* AlTaWO7 (space group P63mc): r²SCAN+rVV10 volume of the conventional unit cell 247.6 Å³, number of formula units Z 2, volume per atom 12.38 Å³
* orthorhombic ZnTi2N (space group Cmcm): PBEsol volume of the conventional unit cell 197.2 Å³, number of atoms in the cell 16, volume per atom 12.33 Å³
* RuNbSb half-Heusler: r2SCAN volume of the conventional unit cell 233.9 Å³, number of formula units Z 4, volume per atom 19.49 Å³
* hexagonal Sn2Al3PtCa3 (space group P-62m): PET-OMAD-S (machine-learned potential) volume of the conventional unit cell (9 atoms) 197.6 Å³
* Ca3BiI3 (space group I4132): r²SCAN+rVV10 volume of the conventional unit cell (Z = 8) 2069 Å³
* hexagonal PdBi (space group P63/mmc): rSCAN volume of the conventional unit cell 90.79 Å³, number of atoms in the cell 4, volume per atom 22.70 Å³
* monoclinic VCaF5 (space group C2/c): r²SCAN+U volume of the conventional unit cell 406.3 Å³, number of atoms in the cell 28
* cubic TiNb (space group Pm-3m): PBE volume of the conventional unit cell 35.01 Å³, number of formula units Z 1
* cubic SnZrSrBaO6 (space group F-43m): rVV10 volume of the conventional unit cell 583.9 Å³, number of formula units Z 4, volume per atom 14.60 Å³
* Pt5PdNi6 (space group Immm): PET-OMat-S (machine-learned potential) volume of the conventional unit cell (24 atoms) 319.0 Å³, volume per atom 13.29 Å³
* hexagonal ZnAgSc (space group P63/mmc): r2SCAN volume of the conventional unit cell (6 atoms) 108.4 Å³, volume per atom 18.06 Å³
* orthorhombic K2Se3 (potassium triselenide) (space group Pnma): PET-OMAD-S (machine-learned potential) volume of the conventional unit cell (Z = 4) 579.5 Å³
* Nb2W3 (space group Fmmm): MACE-MPA-0 (machine-learned potential) volume of the conventional unit cell (20 atoms) 336.8 Å³, volume per atom 16.84 Å³
* orthorhombic Sn4SSe2Te (space group Pmmm): PBE volume of the conventional unit cell 225.0 Å³, number of formula units Z 1
* cubic KCs3Cl4 (space group Pm-3m): PET-OMAD-S (machine-learned potential) volume of the conventional unit cell 311.8 Å³, number of formula units Z 1, volume per atom 38.97 Å³
* GaAlN2 (space group R-3m): PET-OMAD-S (machine-learned potential) volume of the conventional unit cell (hexagonal axes, 24 atoms) 212.4 Å³